DFT results

DFT-r2SCAN gives orthorhombic Ta3B2C (Cmmm, #65) a density of 14.02 g cm⁻³, an energy above the convex hull of competing phases of 98 meV per atom, a cohesive energy Ec of 8.03 eV atom⁻¹ and an electronic DOS g(EF) of 0.47 per eV per atom.

DFT-r2SCAN gives rock-salt ScSb (Fm-3m, #225) a density of 5.44 g cm⁻³, an energy above the convex hull of competing phases of -221 meV per atom, a cohesive energy Ec of 4.39 eV atom⁻¹ and an electronic DOS g(EF) of 0.14 per eV per atom. Experimentally, it has a cohesive energy of 774 kJ/mol, or 4.01 eV per atom (heats of formation).

DFT-PBEsol predicts that FePt4Pd3 (I4/mmm) has a density of 16.58 g cm⁻³, an average nearest-neighbor distance ⟨dNN⟩ of 2.701 angstrom, a cell parameter a of 3.868 angstrom, a c of 15.47 angstrom and a mean distance between the iron site and the 12 closest atoms of 2.705 angstrom.

r²SCAN+rVV10 predicts that amorphous Ta50Zr30Te20 oxide (remark: a learned potential made the glass) has a density of 6.559 g cm⁻³, a modulus of elasticity in tension of 92.161 GPa, an avg. CN of cations of 5.691, a mean bond length ⟨d⟩ of 2.025 angstrom and an energy of formation of -2.840 eV atom⁻¹.

r²SCAN+rVV10 gives amorphous Sn0.53Si0.27Ga0.2O1.9 (remark: a learned potential made the glass) a density of 5.12 g cm⁻³.

DFT-r2SCAN gives monoclinic LiLuHfTaO5N (P21, #4) a density of 8.52 g cm⁻³ and a cohesive energy Ec of 6.97 eV atom⁻¹.

r²SCAN+rVV10 gives amorphous Al0.61B0.39O1.5 (remark: a learned potential made the glass) a density of 2.67 g cm⁻³.

r²SCAN+U gives monoclinic NiB2O4 (C2/c, #15) a density of 4.46 g cm⁻³ and an energy above the convex hull of competing phases of -3 meV per atom.

r²SCAN+U predicts that rhombohedral FeO(OH) (R3m, #160) has a density of 3.93 g cm⁻³ and an energy above the convex hull of competing phases of 50 meV per atom. Measurements on FeO(OH) (goethite (α), Pnma) find a density of 4.3 g/cm³.

DFT-HSE06 gives monoclinic Ag4TiSiTe6 (Cm, #8) a density of 5.660 g cm⁻³, an average nearest-neighbor distance ⟨dNN⟩ of 2.612 angstrom, a cell parameter a of 7.680 angstrom, a length of lattice vector b of 13.15 angstrom, a c of 7.394 angstrom and an angle β between the conventional lattice vectors a and c of 90.71 deg.

DFT-r2SCAN gives rhombohedral Cs2SrP2O6 (R-3m, #166) a density of 4.37 g cm⁻³, an energy above the convex hull of competing phases of 0 meV per atom and a cohesive energy Ec of 5.08 eV atom⁻¹.

DFT-r2SCAN gives trigonal Al2WN3 (P3m1, #156) a density of 7.39 g cm⁻³, an energy above the convex hull of competing phases of 362 meV per atom, a cohesive energy Ec of 5.81 eV atom⁻¹ and an electronic DOS g(EF) of 0.19 per eV per atom.

r²SCAN+rVV10 gives monoclinic HgZn2S3 (Cc, #9) a density of 5.59 g cm⁻³, an energy above the convex hull of competing phases of 21 meV per atom and a cohesive energy Ec of 2.92 eV atom⁻¹.

HSE06+D3 gives rhombohedral Cd(OH)Cl (R-3m, #166) a density of 4.47 g cm⁻³.

r²SCAN+rVV10 predicts that Zn3Sb2As4 (P21/c) has a density of 5.38 g cm⁻³ and an energy above the convex hull of competing phases of -1 meV per atom.

DFT-r2SCAN gives tetragonal SiGe13 (I-4m2, #119) a density of 5.100 g cm⁻³, an average nearest-neighbor distance ⟨dNN⟩ of 2.446 angstrom, a cell parameter a of 4.001 angstrom, a c of 39.56 angstrom and a mean distance between the silicon site and the 4 closest atoms of 2.419 angstrom.

r²SCAN+rVV10 predicts that amorphous In0.62Zn0.38Ox (remark: a learned potential made the glass) has a density of 6.444 g cm⁻³, a modulus of elasticity in tension of 104.497 GPa, an avg. CN of cations of 5.048, a mean bond length ⟨d⟩ of 2.106 angstrom and an energy of formation of -1.695 eV atom⁻¹.

DFT-r2SCAN gives Fe2CoCu (I4/mmm) a density of 8.45 g cm⁻³, an energy above the convex hull of competing phases of 148 meV per atom, a cohesive energy Ec of 4.46 eV atom⁻¹ and an electronic DOS g(EF) of 0.48 per eV per atom.

a learned potential predicts that amorphous silicon magnesium oxynitride (Mg/(Si+Mg) = 0.28, N/(N+O) = 0.21) has a density of 2.621 g cm⁻³, an atomic number density ρ0 of 78.690 atoms/nm³ and a cation coordination number (average) of 4.203.

r²SCAN+rVV10 predicts that orthorhombic TeS2 (Pbcn, #60) (remark: elastically unstable) has a density of 3.71 g cm⁻³.

r²SCAN+rVV10 gives amorphous Zn64Al31In5 oxide (remark: a learned potential made the glass) a density of 4.69 g cm⁻³.

DFT-r2SCAN gives tetragonal Ba2Sr2ZnSc2HfO8Te2 (I-4m2, #119) a density of 6.05 g cm⁻³, an energy above the convex hull of competing phases of 28 meV per atom and a cohesive energy Ec of 5.88 eV atom⁻¹.

DFT-r2SCAN gives Co0.65B0.2Si0.15 glass (remark: a learned potential made the glass) a density of 7.59 g cm⁻³.

DFT-r2SCAN gives Fe3Ru (P63/mmc) a density of 10.29 g cm⁻³, an average nearest-neighbor distance ⟨dNN⟩ of 2.438 angstrom, a cell parameter a of 5.029 angstrom, a c of 3.960 angstrom and an average distance from Ru to its 12 nearest neighbors of 2.501 angstrom.